{"formula": "amorphous Ga₂₀Ge₁₈Se₁₂S₅₀", "xc": "r2SCAN+rVV10", "remark": "a learned potential made the glass", "phonon entropy at room temperature [k_B per atom]": 3.84, "E_ZPE [meV atom⁻¹]": 38.9}
{"formula": "Cs₂RbCu₂F₇", "sg": "I4/mmm, no. 139", "xc": "r²SCAN", "formation energy relative to the convex hull [meV atom⁻¹]": 40, "cohesive energy (E_coh) [eV atom⁻¹]": 3.77, "DOS at EF [per eV per atom]": 0.15, "bare Sommerfeld coefficient [mJ/(mol K²)]": 4.1, "ρ [g/cm3]": 5.09}